{"formula": "Bi2In3Mg8", "sg": "Cmmm, no. 65", "xc": "DFT-r2SCAN", "Bader partial charge averaged over Mg sites [e]": 1.44, "Bader partial charge averaged over In sites [e]": -2.24, "Bader partial charge averaged over Bi sites [e]": -2.38}
{"formula": "NpRb3S4", "sg": "P2/c, no. 13", "xc": "r²SCAN+rVV10", "total magnetic moment per atom [μ_B/atom]": 0.00}